First-principles data

orthorhombic Pb3CO5 (Pnma, no. 62) by a learned potential, on a structure that the potential relaxed and DFT didn't -> ΔE_f with both energy and relaxation from an ML potential instead of DFT -1.330 eV atom⁻¹, energy relative to competing phases from a machine-learning potential, on a geometry optimized with the potential but not with DFT 7 meV/atom